ZnS (P3m1), Al on Zn's site, site 1b at 1/3 2/3 0.38, in the growth that favours it most
functional: r2SCAN with HSE06 band edges
formation energy with the Fermi level at midgap: -0.33 eV

BaTi5O11 (P21/c), Ba vacancy, in the growth that favours it most
functional: r2SCAN with HSE06 band edges
remark: further charges may be stable
formation energy with the Fermi level at midgap: 2.35 eV

cubic antiperovskite Ca₃BiN, H interstitial, at the allowed chemical potentials that minimize its formation energy
functional: r2SCAN with HSE06 band edges
remark: further charges may be stable
formation energy with the Fermi level at midgap: 0.64 eV

Zn₂TeSe (P3m1), substitutional F on the Te site, at the allowed chemical potentials that minimize its formation energy
functional: r2SCAN+rVV10 with HSE06 band edges
formation energy with the Fermi level at midgap: 1.11 eV

Ga₄As₃P (P4̄3m), substitutional Nd on the Ga site, at the allowed chemical potentials that minimize its formation energy
functional: r2SCAN with HSE06 band edges
formation energy with the Fermi level at midgap: 2.85 eV

MgSn(BO3)2 (R-3), Mg vacancy, in the growth that favours it most
functional: r2SCAN with HSE06 band edges
remark: further charges may be stable
formation energy with the Fermi level at midgap: 2.97 eV

KNaLaNbO₅ (P4/nmm), substitutional Mg on the La site, at the allowed chemical potentials that minimize its formation energy
functional: r2SCAN with HSE06 band edges
remark: further charges may be stable
formation energy with the Fermi level at midgap: 1.63 eV

Ga27As26N (P1), Si on Ga's site, site 1a at 0.26 0.52 0.93, in the growth that favours it most
functional: r2SCAN with HSE06 band edges
formation energy with the Fermi level at midgap: 2.06 eV

pyrite-type RuS₂, substitutional N on the S site, at the allowed chemical potentials that minimize its formation energy
functional: r2SCAN with HSE06 band edges
formation energy with the Fermi level at midgap: 3.17 eV

La₃CoWO₆S₃ (P6₃/m), substitutional Mg on the La site, at the allowed chemical potentials that minimize its formation energy
functional: r2SCAN with HSE06 band edges
remark: further charges may be stable
formation energy with the Fermi level at midgap: 1.48 eV

SrLu₂O₄ (Pnma), Lu-on-Sr antisite, at the allowed chemical potentials that minimize its formation energy
functional: r2SCAN with HSE06 band edges
remark: further charges may be stable
formation energy with the Fermi level at midgap: -0.41 eV

ErCuS₂ (Pnma), substitutional Ni on the Cu site, at the allowed chemical potentials that minimize its formation energy
functional: r2SCAN with HSE06 band edges
formation energy with the Fermi level at midgap: 0.58 eV

Mg2Al2S5 (P-3m1), Tm on Mg's site, in the growth that favours it most
functional: r2SCAN+rVV10 with HSE06 band edges
formation energy with the Fermi level at midgap: -0.59 eV

PbTeO₃ (P4₁), H interstitial, at the allowed chemical potentials that minimize its formation energy
functional: r2SCAN with HSE06 band edges
formation energy with the Fermi level at midgap: 0.24 eV

SbAsSe3 (Pnma), Se on Sb's site, in the growth that favours it most
functional: r2SCAN+rVV10 with HSE06 band edges
formation energy with the Fermi level at midgap: 0.85 eV

Cd₄Se₃S (Pmn2₁), Se-on-Cd antisite, 2a (0, 0.83, 0.48), allowed μ_i giving the lowest defect ΔH_f
functional: r2SCAN+rVV10 with HSE06 band edges
remark: further charges may be stable
formation energy with the Fermi level at midgap: 1.51 eV